With HSE12, we obtain for OsRuAl4 (space group P21/c) (2 + 2 superlattice) a volume of 13.7 Å³/atom.
Calculations on monoclinic Pb3Bi24ThTe12Se12S4 (space group Cm) with r²SCAN yield a volume of 33.0 Å³/atom.